First-principles data

When In2AlN3 (C2/m) is calculated with PBE, the unit cell volume (Z = 4) is 280.5 Å³.

We ran PET-OMat-S (machine-learned potential) on orthorhombic CaCO3 (Pnma) and found that its unit cell volume is 258.1 Å³, its number of atoms in the cell is 20 and its volume per atom is 12.91 Å³.